## VTaCSe₂ (space group P3m1)
r2SCAN+D3(BJ) results
unit cell volume (Z = 1): 79.86 Å³
volume per atom: 15.97 Å³

## MnP-type cobalt monophosphide
r2SCAN results
volume of the conventional unit cell (8 atoms): 90.40 Å³

## MgInO2 (space group Pmmn)
r2SCAN results
unit cell volume: 1158 Å³
number of formula units Z: 20

## Ti₃TeO₈ (space group P2/c)
HSE06 results
volume of the conventional unit cell (Z = 2): 267.6 Å³

## SrEuTe₂ (space group R3̄m)
r2SCAN+rVV10 results
volume of the unit cell (hexagonal axes): 430.4 Å³
number of formula units Z: 3

## ZnY₆Ag (space group P6̄m2)
PBE results
volume of the conventional unit cell: 219.5 Å³
number of atoms in the cell: 8

## HfPdMnGa (space group F4̄3m)
r2SCAN results
volume of the conventional unit cell (16 atoms): 239.1 Å³
volume per atom: 14.94 Å³

## neptunium(VI) oxide (space group I4/mcm)
r2SCAN results
unit cell volume (16 atoms): 286.9 Å³

## FrOsF6 (space group R-3)
r2SCAN results
unit cell volume (hexagonal axes): 449.3 Å³
number of atoms in the cell: 24

## BiInGa₂O₆ (space group P3̄m1)
LDA results
unit cell volume: 122.7 Å³
number of formula units Z: 1
volume per atom: 12.27 Å³

## Ba₃B₆Sn₂O₁₆ (space group P1̄)
PBE results
cell volume: 353.1 Å³
number of formula units Z: 1
volume per atom: 13.08 Å³

## Nb3VSe8 (space group P-6m2)
r2SCAN+D3(BJ) results
unit-cell volume: 261.2 Å³
number of formula units Z: 1
volume per atom: 21.76 Å³

## scandium orthoniobate (space group Pnc2)
PET-OMAD-S (machine-learned potential) results
unit cell volume (Z = 2): 138.6 Å³

## CuC₂H₄SI (space group P1̄)
r2SCAN+rVV10 results
volume of the conventional unit cell: 248.4 Å³
number of atoms in the cell: 18

## Li₂ScHfN₃ (space group P2₁/m)
r2SCAN results
cell volume (14 atoms): 144.5 Å³

## Zr₄PtGa (space group I422)
PET-OMat-S (machine-learned potential) results
volume of the conventional unit cell (12 atoms): 245.6 Å³
volume per atom: 20.47 Å³